Computed values

r2SCAN+rVV10 gives LaPuO2Br2 [P4mm, tetragonal] a unit cell volume (Z = 1) of 124.1 Å³ and a volume per atom of 20.68 Å³.
SevenNet-l3i5 (machine-learned potential) predicts that Cs4F2ICl [P4/m] has a unit cell volume of 309.8 Å³ and a number of atoms in the cell of 8.
GGA-PBE gives Hf2TiC2N [P-3m1, trigonal] a unit cell volume (Z = 1) of 69.25 Å³.
PBE+U gives KMn2F5 [Imma, orthorhombic] a unit cell volume of 546.2 Å³ and a number of atoms in the cell of 32.
r2SCAN+rVV10 predicts that Tl2BeCl4 [Pnma, orthorhombic] has a unit cell volume of 713.7 Å³ and a number of atoms in the cell of 28.
r2SCAN+rVV10 gives Y6PtCl10 [P-1, triclinic] a unit cell volume (Z = 1) of 464.3 Å³ and a volume per atom of 27.31 Å³.
r²SCAN predicts that MnSe [R-3m, rhombohedral] has a unit cell volume (hexagonal axes) of 119.6 Å³, a number of atoms in the cell of 6 and a volume per atom of 19.93 Å³.
r2SCAN+rVV10 gives K2HgSiSe4 [I-42m, tetragonal] a unit cell volume (Z = 2) of 427.5 Å³.
r²SCAN gives ScZn2 [P6/mmm, hexagonal] a unit cell volume (Z = 1) of 51.30 Å³.
PET-MAD-S 1.6+D3(BJ) (machine-learned potential) predicts that Be2Zn3Te5 [R3m, rhombohedral] has a unit cell volume (hexagonal axes) of 770.6 Å³, a number of atoms in the cell of 30 and a volume per atom of 25.69 Å³.
r²SCAN gives SrLaGa3O7 [Cmm2, orthorhombic] a unit cell volume (48 atoms) of 691.7 Å³ and a volume per atom of 14.41 Å³.
r2SCAN+D4 predicts that Be2CdZn2Te5 [I-4m2] has a unit cell volume of 540.1 Å³ and a number of atoms in the cell of 20.
r2SCAN+rVV10 predicts that Mg16GeTe18 [P3] has a unit cell volume (35 atoms) of 1177 Å³.
r²SCAN predicts that Lu2ZrO3F4 [C2, monoclinic] has a unit cell volume of 460.8 Å³ and a number of formula units Z of 4.
LAK predicts that LaInSe2 [Pmn21] has a unit cell volume of 233.7 Å³, a number of formula units Z of 2 and a volume per atom of 29.21 Å³.
r2SCAN+U+rVV10 gives NaVMoCl6 [P312, trigonal] a unit cell volume (9 atoms) of 218.3 Å³ and a volume per atom of 24.26 Å³.
r²SCAN predicts that Cu8In6RhSnO16 [P-1, triclinic] has a unit cell volume of 432.0 Å³ and a number of atoms in the cell of 32.
GGA-PBE predicts that Hf2Ta3C5 [C2/m] has a unit cell volume (Z = 2) of 234.5 Å³ and a volume per atom of 11.72 Å³.
r²SCAN predicts that TiMo2Si6 [Fmmm] has a unit cell volume of 488.2 Å³ and a number of formula units Z of 4.
PBEsol0 predicts that wurtzite InSb has a unit cell volume (Z = 2) of 134.7 Å³.
PET-OMAD-S (machine-learned potential) predicts that LaBi [Fm-3m, cubic] has a unit cell volume (Z = 4) of 286.4 Å³.
rigid-ion Morse (force field) gives Mg3NiO4 [Cmmm, orthorhombic] a unit cell volume of 151.1 Å³ and a number of formula units Z of 2.
HSE predicts that Te5S [C2, monoclinic] has a unit cell volume (Z = 2) of 426.2 Å³.
r²SCAN gives Zn2SnGeN4 [Pmn21, orthorhombic] a unit cell volume of 197.3 Å³ and a number of formula units Z of 2.